## tetragonal dimanganese antimonide
SCAN results
total spin moment: 0.9 μB/formula unit

## nickel diantimonide (NiSb2) in Pnnm
DFT (r2SCAN) results
total spin moment: 0.00 μB/formula unit